{"compound": "HfFe4As4", "space_group": "P-3m1", "method": "r²SCAN+rVV10", "total spin moment [μB/formula unit]": 0.00}
{"compound": "Ta3Al", "space_group": "Cmcm", "method": "r2SCAN", "total spin moment [μB/formula unit]": 0.00}